First-principles data

We ran PET-OMat-S (machine-learned potential) on NbZr2TiN4 [Pmm2, no. 25] and found that its modulus of rigidity (Hill average) is 116.8 GPa, its modulus of elasticity (Hill average) is 303.2 GPa, its Poisson's ratio (Voigt–Reuss–Hill average) is 0.298, its aggregate compressional wave velocity VP is 7.625 km s⁻¹, its transverse acoustic velocity vT in polycrystalline form is 4.089 km s⁻¹ and its Debye temperature ΘD from the average sound velocity is 606.4 K. When Ti4Ni4Si7(110) [I4/mmm, no. 139] (non-spin-polarized) is calculated with r2SCAN meta-GGA, the surface energy σ is 2.07 J/m^2. We ran r2SCAN meta-GGA on Sr2IrCu3Ga4 [P-4m2, no. 115] and found that its first-neighbor distance r(Cu–Ga) is 2.48 Å, its first-neighbor distance r(Ir–Ga) is 2.48 Å and its first-neighbor distance r(Sr–Cu) is 3.24 Å. We ran r2SCAN meta-GGA on wurtzite-derived Mg2SbN3 [Cmc21] and found that its theoretical density is 4.35 g cm⁻³ and its cohesive energy is 3.92 eV per atom.